Calculated properties

bcc Fe in Im-3m was studied in GGA-PBE, where its unit cell volume (2 atoms) equals 22.75 Å³.